| Formula | Space group | Functional | V/N [Å³/atom] |
|---|---|---|---|
| Ba₄Ir₂O₉ | P-3m1 | PBEsol | 15.6 |